At the HSE06 level, InKSe (Cmcm) shows a calculated Eg of 0.58 eV. At the HSE06 level, orthorhombic scandium tungstate shows a calculated Eg of 5.77 eV. According to HSE06, Cu3Ba2NaS5 (C2/m) (at the r2SCAN geometry) has a calculated Eg of 1.58 eV. According to an optimally tuned hybrid with spin-orbit coupling, GaZnCuSe3 (Cm) has a calculated Eg of 1.52 eV. At the HSE06 level, a random alloy of MgAl0.5Rh1.5O4 (Fd-3m) shows a calculated Eg of 3.40 eV. At the r2SCAN level, Sr3P2S8 (P-3m1) shows a calculated Eg of 2.02 eV. According to r2SCAN, ZnSc2SeTe3 (P1) has a calculated Eg of 1.54 eV. At the r2SCAN level, VPt6Au (P4/mmm) shows a calculated Eg of 0.00 eV. According to HSE06, PbAs2Se4 (R-3m) has a calculated Eg of 0.85 eV. At the DD-RSH-CAM with spin-orbit coupling level, Mg2Cs2Te3 (C2/m) shows a calculated Eg of 3.22 eV. At the optB86b-vdW level, Ta2VCo (Immm) shows a calculated Eg of 0.00 eV. At the HSE06 level, Na4Y3BiS8 (R-3m) shows a calculated Eg of 3.16 eV. At the HSE06 level, C6H12O6 (P-1) shows a calculated Eg of 7.07 eV. According to HSE06, Al2ZrSrBa2O9 (P-3m1) has a calculated Eg of 0.00 eV. At the PBEsol+DMFT level, V3Pt5 (P2/m) (on the lattice of Mn3Pt5) shows a calculated Eg of 0.00 eV. At the GW (G0W0 from PBEsol) level, GaAl3Sb4 (P-43m) shows a calculated Eg of 0.98 eV. At the HSE06 level, C14H14N2 (P-1) shows a calculated Eg of 3.73 eV. According to HSE06, Pt5Co2Fe (Pbam) has a calculated Eg of 0.00 eV. According to HSE06, SnGa4S7 (Pmn21) has a calculated Eg of 3.60 eV. Experiment gives SnGa4S7 (monoclinic, Pc) a band gap of 3.1 eV. At the HSE06 level, Cu4La2P3 (I-4m2) shows a calculated Eg of 0.00 eV. According to r2SCAN, PtCoZr2 (Pmc21) has a calculated Eg of 0.00 eV. At the HSE06 level, BaLaHOF2 (P4/nmm) shows a calculated Eg of 3.51 eV. At the r2SCAN level, Ir2LaO6 (P-31m) shows a calculated Eg of 0.33 eV. At the MVS level, Sn2NbTaY2 (P-4m2) (under +4.5% shear between [110] and [001]) shows a calculated Eg of 0.00 eV.